Within r²SCAN+U+rVV10, trigonal Rb₆Mn₃Br₁₄ (rubidium manganese bromide) in P3 is found to have a magnetisation of 0.18 T and a spin polarisation at Fermi level of 100 %. Within r²SCAN, orthorhombic Sc₆Fe₂Te (scandium iron telluride) in Immm is found to have a magnetisation of 0.070 T and a spin polarisation at Fermi level of -17 %. YCrSbO6 in P-31c was studied in r²SCAN+U, where its magnetisation equals 0.21 T. Within r²SCAN, monoclinic ordered Na₁.₅Li₀.₅CrS₃ in C2/m is found to have a magnetisation of 0.22 T and a spin polarisation at Fermi level of 89 %. Within r²SCAN, tetragonal Fe-Rh-Pt compound FeRhPt₂ in P4/mmm is found to have a magnetisation of 1.03 T and a spin polarisation at Fermi level of -37 %. Ca8Zn2Ga in C2/m was studied in r²SCAN, where its magnetisation equals 0.033 T and its spin polarisation at Fermi level equals -73 %. orthorhombic LiUPuS₄ (lithium uranium plutonium sulfide) in Imma was studied in r²SCAN+rVV10, where its magnetisation equals 0.13 T. monoclinic Ca₅AgCl₁₂ (calcium silver chloride) in C2/m was studied in r²SCAN+rVV10, where its magnetisation equals 0.024 T. Ruddlesden-Popper Sr₃Fe₂O₇ was studied in r²SCAN+U, where its magnetisation equals 0.62 T and its spin polarisation at Fermi level equals 100 %. orthorhombic Hf-Fe-Ga compound Hf₂Fe₃Ga₄ in Fmmm was studied in r²SCAN, where its magnetisation equals 0.45 T and its spin polarisation at Fermi level equals 26 %. Within r²SCAN, triclinic KZnPd₂F₈ (potassium zinc palladium fluoride) in P1̄ is found to have a magnetisation of 0.066 T. Within r²SCAN+rVV10, rhombohedral Y₄Se₂S in R3̄m is found to have a magnetisation of 0.080 T and a spin polarisation at Fermi level of -32 %. Within r²SCAN+rVV10, monoclinic La₈As₃P₄ in C2/m is found to have a magnetisation of 0.034 T. tetragonal Mn₃Pd₁₂As (manganese palladium arsenide) in P4/mmm was studied in r²SCAN, where its magnetisation equals 0.73 T and its spin polarisation at Fermi level equals -41 %. Within r²SCAN+U, monoclinic CuMgMn₃O₈ (copper magnesium manganese oxide) in C2/m is found to have a magnetisation of 0.66 T. trigonal Rb₃CaCu₂F₉ (rubidium calcium copper fluoride) in P3̄m1 was studied in r²SCAN, where its magnetisation equals 0.11 T and its spin polarisation at Fermi level equals -100 %. Within r²SCAN+rVV10, monoclinic K₂CeUS₄ (potassium cerium uranium sulfide) in P2/m is found to have a magnetisation of 0.21 T and a spin polarisation at Fermi level of 100 %. Within r²SCAN, monoclinic Pd-Pt compound Pd₇Pt₅ in Cm is found to have a magnetisation of 0.27 T and a spin polarisation at Fermi level of -36 %. Within r²SCAN, GdIrCu in Imma is found to have a magnetisation of 1.62 T and a spin polarisation at Fermi level of 20 %. Fe3Pd12Cu in P4/mmm was studied in r²SCAN, where its magnetisation equals 0.72 T and its spin polarisation at Fermi level equals -48 %.